Calculated properties

When MgMn3SeSTe2 in Pm is calculated with PBEsol (remark: not the ground state), the V/N is 26.8 A^3/atom. We ran r2SCAN on monoclinic Mg4Pd2Ga5 in P2/m and found that its V/N is 17.5 A^3/atom.